Researchers measured Nb0.056Mo0.209Re0.294Ru0.344Rh0.097 (hcp) and found that its Sommerfeld coefficient is 3.32 mJ/(mol K²). Researchers measured Cu and found that its Sommerfeld coefficient is 0.741 mJ/(mol K²). Researchers measured HfRh3 (Cu3Au type, annealed 3 h at 1700 °C) and found that its Sommerfeld coefficient is 10.16 mJ/(mol K²). Researchers measured Pd and found that its Sommerfeld coefficient is 9.29 mJ/(mol K²). When Ti0.601Nb0.359Mn0.040 (Im-3m, bcc, beta-annealed and quenched) is measured, the Sommerfeld coefficient is 8.04 mJ/(mol K²). When UIr4Al15 (extrapolated from below the ordering temperature) is measured, the Sommerfeld coefficient is 86 mJ/(mol K²). Researchers measured Pr and found that its Sommerfeld coefficient is 19 mJ/(mol K²). When CeAl2 (cubic) is measured, the Sommerfeld coefficient is 135 mJ/(mol K²). When UBe13 (approximate, heavy-fermion superconductor) is measured, the Sommerfeld coefficient is 1000 mJ/(mol K²). When CeRu2Si2 (tetragonal, approximate, zero field) is measured, the Sommerfeld coefficient is 350 mJ/(mol K²). Researchers measured CeRh (extrapolated from above 6.5 K) and found that its Sommerfeld coefficient is 12.7 mJ/(mol K²). When Np (Pnma, α) is measured, the Sommerfeld coefficient is 14 mJ/(mol K²). Researchers measured V0.75Ti0.25 (Im-3m, bcc, normal state) and found that its Sommerfeld coefficient is 10.6 mJ/(mol K²). When Re is measured, the Sommerfeld coefficient is 2.2 mJ/(mol K²). When UIn3 (Pm-3m, powder, AuCu3 type, compacted powder, not corrected for antiferromagnetic contribution) is measured, the Sommerfeld coefficient is 50 mJ/(mol K²). Researchers measured In (tetragonal) and found that its Sommerfeld coefficient is 1.6 mJ/(mol K²). When NdOs4Sb12 (filled skutterudite, approximate, paramagnetic state) is measured, the Sommerfeld coefficient is 520 mJ/(mol K²). When Mo6Se8 (Chevrel) is measured, the Sommerfeld coefficient is 47 mJ/(mol K²). When Nb3Al (Pm-3n, A15, unirradiated, derived from upper critical field slope) is measured, the Sommerfeld coefficient is 30 mJ/(mol K²). Researchers measured UBe13 (approximate, normal state just above Tc) and found that its Sommerfeld coefficient is 994 mJ/(mol K²). Researchers measured Re and found that its Sommerfeld coefficient is 2.47 mJ/(mol K²). When Pd (Fm-3m, fcc) is measured, the Sommerfeld coefficient is 10 mJ/(mol K²). Researchers measured Ta and found that its Sommerfeld coefficient is 5.44 mJ/(mol K²). Researchers measured Ni (from fit over 0-20 K) and found that its Sommerfeld coefficient is 7.297 mJ/(mol K²).